Computed values

Mg<sub>3</sub>Nb<sub>6</sub>O<sub>11</sub> (space group No. 164)
functional: r2SCAN+rVV10
cell volume (20 atoms): 235.0 Å³
volume per atom: 11.75 Å³

Ti2CO (space group P-3m1)
functional: r2SCAN
cell volume: 119.8 Å³
number of formula units Z: 3

ScTiGa (space group No. 129)
functional: r2SCAN
cell volume: 114.5 Å³
number of formula units Z: 2

Sn5Pb4Si (space group R3m)
functional: AM05
cell volume (hexagonal axes): 1095 Å³
number of formula units Z: 3
volume per atom: 36.52 Å³

K<sub>2</sub>NaGaAs<sub>2</sub> (space group No. 72)
functional: PET-MAD-S 1.6+D3(BJ) (machine-learned potential)
cell volume: 635.3 Å³
number of formula units Z: 4

As<sub>8</sub>O<sub>11</sub> (space group No. 1)
functional: r2SCAN
cell volume (19 atoms): 327.8 Å³

LiF
functional: PET-MAD-S 1.6 (machine-learned potential)
cell volume: 64.26 Å³
number of atoms in the cell: 8

ScNbO<sub>4</sub> (space group No. 4)
functional: MACE-MPA-0 (machine-learned potential)
cell volume (12 atoms): 136.0 Å³

In<sub>3</sub>AlSb<sub>4</sub> (space group No. 215)
functional: LDA
cell volume: 257.0 Å³
number of formula units Z: 1

AgCN (space group No. 160)
functional: HSE06+D3
remark: doubtful: it relaxed to a cell whose proportions differ from the given one's by over 8%
cell volume (hexagonal axes, Z = 3): 181.5 Å³
volume per atom: 20.17 Å³

gamma-CuI
functional: r2SCAN+rVV10
cell volume: 214.6 Å³
number of atoms in the cell: 8
volume per atom: 26.83 Å³

monoclinic ZrO<sub>2</sub> (space group No. 14)
functional: LDA
cell volume (Z = 4): 136.8 Å³

ordered InAs<sub>0.8</sub>Sb<sub>0.2</sub> (space group No. 160)
functional: GFN1-xTB (tight binding)
cell volume (hexagonal axes): 882.0 Å³
number of atoms in the cell: 30

delta′-NbN
functional: r2SCAN
cell volume: 42.62 Å³
number of formula units Z: 2

BaIrCu<sub>2</sub> (space group No. 166)
functional: PBEsol
cell volume (hexagonal axes, 12 atoms): 251.6 Å³

Cu<sub>3</sub>O<sub>4</sub> (space group No. 12)
functional: r2SCAN
cell volume: 145.0 Å³
number of atoms in the cell: 14

BiSO<sub>3</sub>F (space group No. 11)
functional: SevenNet-0 (machine-learned potential)
cell volume: 212.1 Å³
number of atoms in the cell: 12

Hf<sub>2</sub>SnS<sub>5</sub>Se (space group No. 8)
functional: HSE06+D3
cell volume (18 atoms): 426.7 Å³

In2PAs (space group P-4m2)
functional: MACE-MPA-0 (machine-learned potential)
cell volume: 112.3 Å³
number of formula units Z: 1
volume per atom: 28.09 Å³

KHg2ScO4 (space group C2/m)
functional: r2SCAN
cell volume (Z = 2): 281.0 Å³
volume per atom: 17.56 Å³

Zn<sub>2</sub>PbSn (space group No. 6)
functional: PBE
cell volume (4 atoms): 92.52 Å³

TiMo (space group No. 12)
functional: PET-OMat-S (machine-learned potential)
cell volume (8 atoms): 130.2 Å³

NbGe2O6 (space group P-31m)
functional: PBEsol
cell volume (9 atoms): 91.58 Å³

O (space group No. 154)
functional: rVV10
remark: doubtful: it relaxed to a cell whose proportions differ from the given one's by over 8%
cell volume: 107.5 Å³
number of atoms in the cell: 9

Sr<sub>2</sub>ScTaO<sub>6</sub> (space group No. 123)
functional: PBEsol
cell volume: 132.1 Å³
number of atoms in the cell: 10
volume per atom: 13.21 Å³

CaSn<sub>4</sub>Te<sub>5</sub> (space group No. 166)
functional: r2SCAN+rVV10
cell volume (hexagonal axes, 30 atoms): 960.6 Å³

MnCrO<sub>3</sub>(OH) (space group No. 6)
functional: r2SCAN
cell volume (Z = 1): 58.66 Å³

cubic perovskite SrNbO<sub>3</sub> (space group No. 221)
functional: MACE-MPA-0 (machine-learned potential)
cell volume (Z = 1): 67.86 Å³

HfTiNbN<sub>3</sub> (space group No. 44)
functional: PET-OMat-S (machine-learned potential)
cell volume: 130.2 Å³
number of formula units Z: 2

F (space group P21/c)
functional: r2SCAN+D3(BJ)
remark: doubtful: it relaxed to a cell whose proportions differ from the given one's by over 8%
cell volume: 52.63 Å³
number of atoms in the cell: 4

wurtzite GaSb
functional: PBE
cell volume: 119.7 Å³
number of atoms in the cell: 4

Na<sub>4</sub>IrO<sub>4</sub> (space group No. 87)
functional: r2SCAN
cell volume: 237.4 Å³
number of atoms in the cell: 18